DFT results

Calculations on Rh3PdPt4 intermetallic (I4/mmm, tetragonal) with DFT (r2SCAN) yield a normalized volume derivative of the magnetic moment, (V/M)(dM/dV) of 5.69 and a bulk modulus −V(∂P/∂V) of 239 GPa.